Computed values

When Pt3BBi (C2/m) is calculated with DFT (r2SCAN), the atomic volume is 16 Å^3/atom.